First-principles data

Task: estimate the r2SCAN result for Nb2W3Mo (Imma).
Answer: resistivity times mean free path along worst axis 9.44 ×10⁻¹⁶ Ω m²

Task: estimate the r2SCAN result for Y2NiPd3Al4 intermetallic (#115).
Answer: resistivity times mean free path along worst axis 20.1 ×10⁻¹⁶ Ω m²

Q: What does r2SCAN give for Rh2Au2Zn3 intermetallic (#166)?
A: The resistivity times mean free path along worst axis is 15.6 ×10⁻¹⁶ Ω m².

Task: estimate the r2SCAN+rVV10 result for Y2SnBi intermetallic (#63).
Answer: resistivity times mean free path along worst axis 65.7 ×10⁻¹⁶ Ω m²

Task: estimate the r2SCAN result for Co2Ni7Pt2 (C2/m).
Answer: resistivity times mean free path along worst axis 9.35 ×10⁻¹⁶ Ω m² and spin polarisation of current 49 %

Task: estimate the r2SCAN result for Zr5CoPt2 (Pbam).
Answer: resistivity times mean free path along worst axis 30.6 ×10⁻¹⁶ Ω m²

Q: What does r2SCAN give for Y2Zn3Ge (yttrium zinc germanide) (#25)?
A: The resistivity times mean free path along worst axis is 24.5 ×10⁻¹⁶ Ω m².

Task: estimate the r2SCAN result for Ru5SbSi2Zr2 (#127).
Answer: resistivity times mean free path along worst axis 74.3 ×10⁻¹⁶ Ω m² and spin polarisation of current 44 %

Task: estimate the r2SCAN result for BaCa2LaAu4 (R-3m).
Answer: resistivity times mean free path along worst axis 34.1 ×10⁻¹⁶ Ω m²

Q: What does r2SCAN give for BaCaZn (I4mm)?
A: The resistivity times mean free path along worst axis is 31.9 ×10⁻¹⁶ Ω m² and the spin polarisation of current is 3 %.

Task: estimate the r2SCAN result for Pt3AuZn2 intermetallic (#123).
Answer: resistivity times mean free path along worst axis 10.2 ×10⁻¹⁶ Ω m²

Q: What does r2SCAN give for Ti5Mo intermetallic (#123)?
A: The resistivity times mean free path along worst axis is 23.7 ×10⁻¹⁶ Ω m².